First-principles data

Task: estimate the r2SCAN result for triclinic Li17Cr7O24 (#1) (remark: the magnetic order is undecided).
Answer: max. atomic moment 1.65 μ_B and saturation magnetisation μ_0M_s 0.32 T

Task: estimate the r2SCAN result for orthorhombic MnB4O5N2 (#44).
Answer: max. atomic moment 2.21 μ_B and saturation magnetisation μ_0M_s 0.00 T